Simulation summary

At the r²SCAN level, V12Pt3As (space group Pmmm) shows a DOS at the Fermi level of 1.22 per eV per atom. According to r²SCAN, ordered Hf0.25Ti0.75 (space group #194) has a DOS at the Fermi level of 0.88 per eV per atom. According to r²SCAN, DyFe5P3 (space group Pnma) has a DOS at the Fermi level of 0.46 per eV per atom. According to r²SCAN, HfPtAl5 (space group #123) has a DOS at the Fermi level of 0.31 per eV per atom. At the r²SCAN level, Y3Au3Al8 (space group #12) shows a DOS at the Fermi level of 0.45 per eV per atom. At the r²SCAN level, ScMgRh2Ga2 (space group P-3m1) shows a DOS at the Fermi level of 0.25 per eV per atom. At the r²SCAN level, Y5Ag2In4 (space group #55) shows a DOS at the Fermi level of 0.62 per eV per atom. At the r2SCAN+rVV10 level, CaSb2 (space group Cmcm) shows a DOS at the Fermi level of 0.22 per eV per atom. According to r²SCAN, YbGa4 (space group #139) has a DOS at the Fermi level of 0.26 per eV per atom. According to r²SCAN, ZrBi (space group #63) has a DOS at the Fermi level of 0.62 per eV per atom. At the r²SCAN level, Sr2GaSi (space group #11) shows a DOS at the Fermi level of 0.52 per eV per atom. According to r²SCAN, YPdPtAl (space group P63mc) has a DOS at the Fermi level of 0.51 per eV per atom. At the r²SCAN level, La2Mg3 (space group #123) shows a DOS at the Fermi level of 0.71 per eV per atom. At the r²SCAN level, Ca2Mg2Cu (space group #72) shows a DOS at the Fermi level of 0.64 per eV per atom. At the r²SCAN level, Mg16Al12P (space group #160) shows a DOS at the Fermi level of 0.36 per eV per atom. According to r²SCAN, GdZn3 (space group #63) has a DOS at the Fermi level of 0.51 per eV per atom.